Computed values

Calculations on Al₃NiPt (P3m1, no. 156) with PBEsol yield a cell volume V (Z = 1) of 73.70 Å³ and a volume per atom of 14.74 Å³.